crystal, symmetry, theory, unit cell volume [Å³], number of atoms in the cell
In2 N1 P1, "P3m1, No. 156", PET-OMat-S (machine-learned potential), 84.12, 4